First-principles data

Q: What does r²SCAN give for FeNi6Pd (#187)?
A: The closest Ni–Ni contact distance is 2.47 angstrom, the nearest-neighbour Fe–Ni distance is 2.53 angstrom and the nearest-neighbour Ni–Pd distance is 2.53 angstrom.

Task: estimate the r²SCAN result for LaAgIn6 (#123).
Answer: closest In–In contact distance 2.69 angstrom, nearest-neighbour Ag–In distance 2.88 angstrom and nearest-neighbour La–In distance 3.75 angstrom

Q: What does r²SCAN+U give for Ba2MnPoO6 (#225)?
A: The nearest-neighbour Mn–O distance is 1.95 angstrom, the nearest-neighbour Po–O distance is 2.19 angstrom and the nearest-neighbour Ba–O distance is 2.93 angstrom.

Q: What does r²SCAN+U give for NiV3O8 (#1)?
A: The nearest-neighbour V–O distance is 1.61 angstrom and the nearest-neighbour Ni–O distance is 1.95 angstrom.

Task: estimate the r²SCAN result for CaO2 (#33).
Answer: closest O–O contact distance 1.49 angstrom and nearest-neighbour Ca–O distance 2.36 angstrom

Task: estimate the r²SCAN+rVV10 result for Rb3Pu3SbSe8 (R-3m).
Answer: nearest-neighbour Sb–Se distance 2.88 angstrom, nearest-neighbour Pu–Se distance 2.89 angstrom and nearest-neighbour Rb–Se distance 3.42 angstrom

Q: What does r²SCAN give for MnFeAs4 (#10)?
A: The nearest-neighbour Fe–As distance is 2.37 angstrom and the nearest-neighbour Mn–As distance is 2.48 angstrom.

Q: What does r²SCAN+U give for Ba3YMo2O9 (#12)?
A: The nearest-neighbour Mo–O distance is 1.93 angstrom, the nearest-neighbour Y–O distance is 2.21 angstrom and the nearest-neighbour Ba–O distance is 2.75 angstrom.

Task: estimate the r²SCAN+rVV10 result for Zn3InAlSe6 (#146).
Answer: nearest-neighbour Zn–Se distance 2.38 angstrom, nearest-neighbour Al–Se distance 2.39 angstrom and nearest-neighbour In–Se distance 2.59 angstrom

Task: estimate the r²SCAN result for K2Cu2(SO4)3 (P212121).
Answer: nearest-neighbour S–O distance 1.45 angstrom, nearest-neighbour Cu–O distance 1.92 angstrom and nearest-neighbour K–O distance 2.68 angstrom

Task: estimate the r²SCAN result for K2GdIrO6 (#225).
Answer: nearest-neighbour Ir–O distance 1.89 angstrom, nearest-neighbour Gd–O distance 2.26 angstrom and nearest-neighbour K–O distance 2.94 angstrom

Task: estimate the r²SCAN+rVV10 result for AgInGeSe4 (#82).
Answer: nearest-neighbour Ge–Se distance 2.37 angstrom, nearest-neighbour In–Se distance 2.60 angstrom and nearest-neighbour Ag–Se distance 2.63 angstrom

Task: estimate the r²SCAN result for Na2CuH3 (Cmce).
Answer: nearest-neighbour Cu–H distance 1.63 angstrom and nearest-neighbour Na–H distance 2.29 angstrom

Q: What does r²SCAN give for AgTaS3 (#63)?
A: The nearest-neighbour Ag–S distance is 2.44 angstrom and the nearest-neighbour Ta–S distance is 2.53 angstrom.

Q: What does r²SCAN give for YPaN2Se (I4mm)?
A: The nearest-neighbour Pa–N distance is 2.17 angstrom, the nearest-neighbour Y–N distance is 2.29 angstrom and the nearest-neighbour Y–Se distance is 3.35 angstrom.

Task: estimate the r²SCAN result for Mg2Rh5Si2As (#127).
Answer: nearest-neighbour Rh–Si distance 2.34 angstrom, nearest-neighbour Rh–As distance 2.64 angstrom and nearest-neighbour Mg–Si distance 2.66 angstrom

Task: estimate the r²SCAN+U result for Cu3RhF9 (Cc).
Answer: nearest-neighbour Cu–F distance 1.82 angstrom and nearest-neighbour Rh–F distance 1.95 angstrom

Q: What does r²SCAN give for Sc3MgPd4 (#139)?
A: The nearest-neighbour Sc–Pd distance is 2.79 angstrom and the nearest-neighbour Mg–Pd distance is 2.83 angstrom.

Task: estimate the r²SCAN result for TbHP4O12 (#14).
Answer: nearest-neighbour H–O distance 1.01 angstrom, nearest-neighbour P–O distance 1.48 angstrom and nearest-neighbour Tb–O distance 2.27 angstrom

Q: What does r²SCAN give for Ti2CuAu (P4mm)?
A: The nearest-neighbour Ti–Cu distance is 2.63 angstrom, the nearest-neighbour Cu–Au distance is 2.72 angstrom and the nearest-neighbour Ti–Au distance is 2.73 angstrom.

Q: What does r²SCAN+rVV10 give for Ca4P2Te (Fd-3m)?
A: The nearest-neighbour Ca–P distance is 2.86 angstrom and the nearest-neighbour Ca–Te distance is 3.06 angstrom.

Task: estimate the r²SCAN result for Bi4Ir6O19 (#197).
Answer: nearest-neighbour Ir–O distance 1.93 angstrom and nearest-neighbour Bi–O distance 2.39 angstrom

Q: What does r²SCAN+rVV10 give for La3P2S (#71)?
A: The nearest-neighbour La–P distance is 2.97 angstrom and the nearest-neighbour La–S distance is 2.99 angstrom.

Q: What does r²SCAN give for FeIrP (#216)?
A: The nearest-neighbour Fe–P distance is 2.35 angstrom and the nearest-neighbour Ir–P distance is 2.35 angstrom.

Task: estimate the r²SCAN result for La2NiGe3 (#69).
Answer: nearest-neighbour Ni–Ge distance 2.31 angstrom and nearest-neighbour La–Ge distance 3.24 angstrom

Task: estimate the r²SCAN result for Sr6Ag5 (#71).
Answer: nearest-neighbour Sr–Ag distance 3.35 angstrom

Task: estimate the r²SCAN+rVV10 result for YSe2Cl2 (#12).
Answer: closest Se–Se contact distance 2.27 angstrom and nearest-neighbour Y–Cl distance 2.61 angstrom

Task: estimate the r²SCAN result for Au8Zn3Ga2 (Cmmm).
Answer: nearest-neighbour Au–Ga distance 2.60 angstrom and nearest-neighbour Au–Zn distance 2.64 angstrom

Q: What does r²SCAN give for Y2MgNi2 (Cmmm)?
A: The closest Ni–Ni contact distance is 2.41 angstrom, the nearest-neighbour Y–Ni distance is 2.82 angstrom and the nearest-neighbour Mg–Ni distance is 2.91 angstrom.

Q: What does r²SCAN give for ZrCoSi3 (#65)?
A: The nearest-neighbour Co–Si distance is 2.15 angstrom and the nearest-neighbour Zr–Si distance is 2.85 angstrom.

Task: estimate the r²SCAN result for MgCo3In2 (#123).
Answer: nearest-neighbour Co–In distance 2.68 angstrom and nearest-neighbour Mg–Co distance 2.71 angstrom

Task: estimate the r²SCAN result for Sc5Au4In (#123).
Answer: nearest-neighbour Sc–Au distance 2.91 angstrom and nearest-neighbour Sc–In distance 3.11 angstrom